With r²SCAN, we obtain for a substitutionally disordered alloy of Ba0.905Pb0.095TiO3 (P4mm) (remark: The cell didn't keep the structure that is given, since the atoms of one kind of site moved 0.10 Å together, so its values are those of a distorted form) an E_f of -3.32 eV per atom.